Within r2SCAN, a neutral Cu vacancy in CuAl7 [P1] (32-atom cell) is found to have an average nearest-neighbor outward relaxation at the defect site of -0.002 Å and a maximum host-atom displacement of 0.069 Å.
LaAg8Al4 [I4/mmm, #139] was studied in r2SCAN, where its bare intraband plasma frequency ħω_p equals 4.62 eV, its smallest principal Drude plasma energy ħω_p equals 4.43 eV, its position of the lowest plasmon resonance equals 8.34 eV, its −ε1/ε2 at 633 nm equals 0.57, its solar-weighted absorptance of an optically thick sample equals 33 % and its visible light transmittance of a 10 nm film equals 27 %.